First-principles data

According to PBEsol, TiCuAl3 in P3m1 has a volume of the conventional unit cell (5 atoms) of 81.10 Å³.
According to r2SCAN, TlMn3AlO8 in R-3m has a volume of the unit cell (hexagonal axes, 39 atoms) of 565.9 Å³.